According to r²SCAN, IrYBa3O6 (R-3c) (at 600 K) has a cubic forces at classical thermal displacements percent of harmonic of 23, a four phonon percent of heat carrying phonons scattering of 8 and a tunnelling percent of conductivity of 14.
At the r2SCAN+U level, CrFeTeO6 (P42nm) (at 600 K) shows a cubic forces at classical thermal displacements percent of harmonic of 19, a four phonon percent of heat carrying phonons scattering of 6 and a tunnelling percent of conductivity of 5.
At the r2SCAN+rVV10 level, MgPTe3 (C2/m) (at 600 K) shows a cubic forces at classical thermal displacements percent of harmonic of 27, a four phonon percent of heat carrying phonons scattering of 18 and a tunnelling percent of conductivity of 10.
At the r2SCAN+rVV10 level, BTe (R-3m) (at 600 K) shows a cubic forces at classical thermal displacements percent of harmonic of 20, a four phonon percent of heat carrying phonons scattering of 11 and a tunnelling percent of conductivity of 0.00.
At the r2SCAN+U level, grattarolaite (Fe3O7P) (at 600 K) shows a cubic forces at classical thermal displacements percent of harmonic of 21, a four phonon percent of heat carrying phonons scattering of 38 and a tunnelling percent of conductivity of 31.
According to r²SCAN, GaCu2TbSr2O7 (Ima2) (at 600 K) has a cubic forces at classical thermal displacements percent of harmonic of 26, a four phonon percent of heat carrying phonons scattering of 16 and a tunnelling percent of conductivity of 37.
According to r2SCAN+U, NiVB2O6 (P-1) (at 600 K) has a cubic forces at classical thermal displacements percent of harmonic of 18, a four phonon percent of heat carrying phonons scattering of 8 and a tunnelling percent of conductivity of 9.
At the r²SCAN level, MgAs2O6 (P63/mcm) (at 600 K) shows a cubic forces at classical thermal displacements percent of harmonic of 15, a four phonon percent of heat carrying phonons scattering of 10 and a tunnelling percent of conductivity of 9.
According to r2SCAN+U, Mg2NiO3 (P-3m1) (at 600 K) has a cubic forces at classical thermal displacements percent of harmonic of 21, a four phonon percent of heat carrying phonons scattering of 13 and a tunnelling percent of conductivity of 5.
At the r2SCAN+rVV10 level, Zr6FeCl14 (Cmce) (at 600 K) shows a cubic forces at classical thermal displacements percent of harmonic of 24, a four phonon percent of heat carrying phonons scattering of 17 and a tunnelling percent of conductivity of 24.
According to r2SCAN+U, Ni2Si(P2O7)2 (C2/c) (at 300 K) has a cubic forces at classical thermal displacements percent of harmonic of 13, a four phonon percent of heat carrying phonons scattering of 15 and a tunnelling percent of conductivity of 21.
According to r²SCAN, CuMgSe2O6 (C2/m) (at 600 K) has a cubic forces at classical thermal displacements percent of harmonic of 23, a four phonon percent of heat carrying phonons scattering of 13 and a tunnelling percent of conductivity of 11.
According to r2SCAN+U, InCoSr3O6 (R-3c) (at 300 K) has a cubic forces at classical thermal displacements percent of harmonic of 14, a four phonon percent of heat carrying phonons scattering of 4 and a tunnelling percent of conductivity of 6.
At the r2SCAN+U level, Sr2Mn2SnO8 (C2/m) (at 300 K) shows a cubic forces at classical thermal displacements percent of harmonic of 14, a four phonon percent of heat carrying phonons scattering of 3 and a tunnelling percent of conductivity of 2.